Compound & Space group & Theory & Remark & Result \\
\hline
LaPtIn$_4$ & Pmma, orthorhombic & r²SCAN & - & net magnetic moment 0.00 μB per formula unit \\
Cu$_5$Zr$_{12}$N$_{18}$ & P$\bar{6}$2m, hexagonal & r²SCAN & the magnetic order is undecided & net magnetic moment per formula unit 0.86 μB \\
RhCo$_3$Al$_{10}$ & P6$_3$/mmc, hexagonal & PBE & - & magnetic moment 0.00 μB per formula unit \\
potassium hexafluorotitanate & P$\bar{3}$m1, trigonal & r²SCAN+U+rVV10 & - & total spin moment 0.00 μB per formula unit \\